Simulation summary

crystal, space group, lab value, functional, isochoric molar heat capacity at 50 K [J/(mol K)], isochoric molar heat capacity at 100 K [J/(mol K)], isochoric molar heat capacity at 200 K [J/(mol K)], isochoric molar heat capacity at 298 K [J/(mol K)], isochoric molar heat capacity at 600 K [J/(mol K)], isochoric molar heat capacity at 1000 K [J/(mol K)]
VMnMg14O16, "P4/mmm, #123", -, r2SCAN+U, 19, 144, 442, 595, 739, 778
ω-Zr, P6/mmm, "Zr (hexagonal, P63/mmc): heat capacity 25.6 J/(mol K) (298 K)", DFT (r2SCAN), 9.0, 18.4, 23.0, 24.0, 24.7, 24.9
α-MnMoO4-type CrVO4, C2/m, -, r2SCAN+U, 10.8, 37.8, 81.6, 105.6, 134.4, 143.4
Cu3Ca2O5, "Cmmm, #65", -, DFT (r2SCAN), 29, 94, 172, 206, 237, 245
Al4CoZnO8, "F-43m, #216", -, r2SCAN+U, 13, 59, 165, 235, 314, 336
Cu3CrO6, R-3, -, DFT (r2SCAN), 27, 79, 158, 197, 234, 244
Zr3GeO, "Cmcm, #63", -, DFT (r2SCAN), 21.0, 63.0, 100.5, 112.5, 121.5, 123.5
SnTl2Cl6, "Fm-3m, #225", -, r2SCAN+rVV10, 108.9, 162.0, 201.6, 213.3, 221.4, 223.2
buckhornite (AuBiPb2Te2S3), -, -, r2SCAN+rVV10, 112.5, 171.9, 207.9, 216.9, 222.3, 224.1
orthorhombic LaBO3, -, -, DFT (r2SCAN), 14.5, 40.5, 68.0, 83.5, 107.0, 117.0
CsScSe2O6, "Pnma, #62", -, DFT (r2SCAN), 59, 106, 163, 194, 231, 242
VMg2LaN4, "Pmn2_1, #31", -, DFT (r2SCAN), 20.0, 53.6, 112.8, 147.2, 182.4, 192.8
HfCu2Ca2S5, "C2/m, #12", -, DFT (r2SCAN), 68, 144, 210, 230, 244, 248
BaCaH2P2O8, "P2_1/c, #14", -, DFT (r2SCAN), 43, 101, 168, 211, 283, 316
Gd3MoO7, P212121, -, r2SCAN+U, 42, 102, 182, 220, 257, 268
BTe, "R-3m, #166", -, r2SCAN+rVV10, 10.0, 20.0, 31.2, 38.0, 45.8, 48.4